Q: What does PET-OMAD-S (machine-learned potential) give for HgMgS2 (#156) (+2.25% strain along [1-100], no Poisson relaxation) (remark: without LO-TO splitting)?
A: The highest phonon wavenumber at q = 0 (without LO–TO splitting) is 337 cm^-1.

Task: estimate the r2SCAN+rVV10 result for NpLa3Na4Te8 (#166).
Answer: La 5d PDOS per atom integrated over occupied states 1.8, La 4f PDOS per atom integrated over occupied states 0.2, band center ε_4f − E_VBM of occupied La states -1.35 eV, Np 6d PDOS per atom integrated over occupied states 1.9, Np 5f PDOS per atom integrated over occupied states 4.2 and band center ε_5f − E_VBM of occupied Np states -0.57 eV

Q: What does r2SCAN+rVV10 give for a random solid solution of Mg0.5Zn0.5Se (#186)?
A: The mixing enthalpy is 14.1 meV per atom, the Ω (regular solution model) is 0.113 eV per shared site, the density is 4.25 g cm⁻³ and the unit-cell volume increase over the Vegard value is 0.0 %.

Task: estimate the r2SCAN+U result for GaNiFrF6 (#74).
Answer: magnitude of the spin contribution to the nickel magnetic moment in the presence of SOC 1.75 Bohr magnetons

Task: estimate the r2SCAN shifted to the HSE06 gap result for SrPb2UO8 (Cmmm).
Answer: a-axis refractive index at 589 nm 2.23, refractive index n along [010] at λ = 589 nm 2.40 and refractive index along the c axis at 589 nm 2.43

Q: What does r2SCAN+rVV10 give for PtTa2Se6 (#12)?
A: The bulk modulus K is 43 GPa.

Q: What does hybrid DFT (HSE06) give for BiNi2Se3 (P-3m1)?
A: The theoretical Eg is 0.00 eV.

Q: What does DFT (r2SCAN) give for Sn3(PO4)F3 (R3)?
A: The electron effective mass is 1.30 m_e.

Task: estimate the r2SCAN + SOC result for VMo3Ga2C2 (P3m1).
Answer: m_orb(V) for M ∥ c 0.003 Bohr magnetons and mL(V) with spins along the a direction 0.005 Bohr magnetons

Task: estimate the r2SCAN + SOC result for hole transport in TaRhSr2O6 (#87) (remark: The undoped crystal's own electrons and holes change the coefficient by 10 μV/K or more up to 10¹⁸ per cm³ at 900 K, and the second set's often at heavier doping and lower temperature too. Those values hang on the gap, and on giving electrons and holes the same relaxation time. r2SCAN usually makes a gap too narrow. HSE06 gives these bands a gap of 2.99 eV).
Answer: thermopower at room temperature for a doping level of 1e+18 cm⁻³ 724 μV/K, thermopower at room temperature for a doping level of 1e+19 cm⁻³ 526 μV/K, thermopower at room temperature for a doping level of 1e+20 cm⁻³ 331 μV/K and thermopower at room temperature for a doping level of 1e+21 cm⁻³ 151 μV/K

Q: What does r2SCAN + SOC give for hole transport in YKGeS4 (#4)?
A: The thermopower at 900 K for a doping level of 1e+18 cm⁻³ is 722 μV/K, the thermopower at 900 K for a doping level of 1e+19 cm⁻³ is 524 μV/K, the thermopower at 900 K for a doping level of 1e+20 cm⁻³ is 328 μV/K and the thermopower at 900 K for a doping level of 1e+21 cm⁻³ is 148 μV/K.

Q: What does hybrid DFT (HSE06) give for an interstitial cobalt atom in 2H-WSe2 (#194)?
A: The donor level (+1/0) above Ev is 1.25 eV and the donor level (+1/0) below Ec is 0.27 eV.

Q: What does r2SCAN with HSE06 band edges give for nitrogen incorporated on the sulfur sublattice in CuYTeS (#14) (Δμ at the growth limit of lowest defect ΔHf)?
A: The ΔEf(q = 0) with the Fermi energy at the VBM is 2.37 eV and the ΔEf(q = -1) with the Fermi energy at the VBM is 2.38 eV.

Task: estimate the DFT (r2SCAN) result for CdMgLi2 (#225).
Answer: electron-phonon coupling constant λ 0.407 and electron mean free path at room temperature 12.79 nm

Q: What does DFT-LDA give for a neutral vacancy on the chlorine sublattice in InZnCsCl6 (#149) (supercell size: 27 atoms)?
A: The total magnetization of the cell is 1 Bohr magnetons and the largest local magnetic moment (spin contribution) is 0.242 Bohr magnetons.

Task: estimate the DFT (r2SCAN) result for InAg2Sc2 (#127).
Answer: perceptual lightness L* 79, CIE a* -4, b* 6 and C* (CIELAB color) 8

Q: What does r2SCAN shifted to the HSE06 gap give for WAgSbO6 (#163)?
A: The static refractive index n(0) is 2.20, the high-frequency dielectric constant is 4.84, the refractive index at 589 nm is 2.37, the long-wavelength Δn is 0.128, the birefringence (λ = 589 nm) is 0.204 and the direct optical absorption onset E_onset at 1 μm⁻¹ is 2.23 eV.

Task: estimate the DFT (PBEsol) result for AlWB MAB phase.
Answer: net magnetic moment μ 0.00 μB/atom

Q: What does hybrid DFT (HSE06) give for UMnI6 (#162)?
A: The max abs(m) in Mn atomic spheres is 4.61 Bohr magnetons and the max abs(m) in U atomic spheres is 2.00 Bohr magnetons.

Q: What does r2SCAN+rVV10 give for the PrCd(100)/hexagonal GaN(11-20) interface (remark: this method failed a lab check: work of separation)?
A: The work of separation per unit area is 3.04 J/m2.

Task: estimate the HSE06 + SOC result for the Al0.5625Ga0.4375As0.9375Sb0.0625–In0.3125Al0.125Ga0.5625As heterointerface grown on GaAs(001).
Answer: band offset CBM(In0.3125Al0.125Ga0.5625As) − CBM(Al0.5625Ga0.4375As0.9375Sb0.0625) -0.456 eV, band offset VBM(Al0.5625Ga0.4375As0.9375Sb0.0625) − VBM(In0.3125Al0.125Ga0.5625As) -0.237 eV, theoretical band gap Eg of Al0.5625Ga0.4375As0.9375Sb0.0625 1.784 eV and theoretical band gap Eg of In0.3125Al0.125Ga0.5625As 1.091 eV

Task: estimate the DFT-LDA result for Sn4Cu3Au (#12) (-0.8% equibiaxial strain in (100)).
Answer: theoretical Eg 0.00 eV

Task: estimate the r2SCAN+rVV10 result for C22H20N2O3 (P1).
Answer: elastic stiffness C24 -2.5 GPa, elastic stiffness C25 1.3 GPa, elastic stiffness C26 1.3 GPa, elastic stiffness C34 2.1 GPa, elastic stiffness C35 -1.3 GPa and elastic stiffness C36 1.9 GPa

Task: estimate the DFT (r2SCAN) result for Hf2GeO6 (#15).
Answer: self-trapping energy EST for electrons 0.42 eV, electron polaron level below the CBM 2.04 eV and EST (electron localised on a metal or metalloid) 0.42 eV

Q: What does DFT (r2SCAN) give for CsClF4 (I4/mcm)?
A: The theoretical Eg (direct) is 4.21 eV.

Q: What does hybrid DFT (HSE06) give for PuOF (P4/nmm)?
A: The mean atomic volume is 15.2 Å³/atom.

Q: What does DFT (r2SCAN) give for Al6PAs4Sb (Pmm2)?
A: The modulus of rigidity (Hill average) is 43.36 GPa, the VRH Young's modulus is 108.9 GPa, the Poisson's ratio (Hill) is 0.256, the empirically predicted hardness HV is 6.547 GPa and the vL (polycrystal) is 6.041 km/s.

Task: estimate the r2SCAN+U result for CuFeRhO4 (C2221).
Answer: energy above the convex hull 41 meV per atom and density 6.40 g cm⁻³

Task: estimate the vdW-DF2 result for a neutral Pd vacancy (13-fold site) in Pd8Si2S (P-1) (33-atom cell).
Answer: DOS near EF (about ±0.4 eV) 0.414 states/eV per atom

Q: What does r2SCAN + SOC give for hole transport in AuCu3S2 (#1) (remark: The undoped crystal's own electrons and holes change the coefficient by 10 μV/K or more up to 10¹⁸ per cm³ at 600 K and up to 10¹⁹ at 900 K, and the second set's often at heavier doping and lower temperature too. Those values, of which some even have their sign reversed, hang on the gap, and on giving electrons and holes the same relaxation time. r2SCAN usually makes a gap too narrow. HSE06 gives these bands a gap of 1.12 eV)?
A: The highest power factor normalised by the relaxation time at room temperature is 4.4 ×10¹⁰ W/(m K² s), the highest power factor normalised by the relaxation time at 600 K is 16 ×10¹⁰ W/(m K² s) and the highest power factor normalised by the relaxation time at 900 K is 32 ×10¹⁰ W/(m K² s).

Task: estimate the r2SCAN with HSE06 band edges result for nitrogen incorporated on the oxygen sublattice in Ruddlesden-Popper HfSr2O4 (#139) (Wyck. 4c, x/a = 0, y/b = 0.5, z/c = 0) (remark: further charges may be stable; The perfect crystal gains by a distortion that a defect or a carrier set off in another calculation, so it is probably unstable at 0 K, and these numbers are for the undistorted form).
Answer: zero-phonon transition energy for electron capture by the q = 0 defect 3.29 eV, relaxation energy for electron capture in charge state 0 1.68 eV, average phonon energy for electron capture in charge state 0 43 meV, vertical emission energy for radiative electron capture by the 0 state 1.61 eV and photoluminescence linewidth at room temperature for recombination of a conduction-band electron with the defect in charge state 0 0.77 eV

Task: estimate the DFT (r2SCAN) result for ScLa2S3 (#164).
Answer: visible transmittance T_vis at a film thickness of 10 nm 77 %, bandwidth of hyperbolic dispersion 0.00 eV and mean imaginary dielectric constant ε₂ due to interband transitions at wavelengths of 800 to 2500 nm 8.0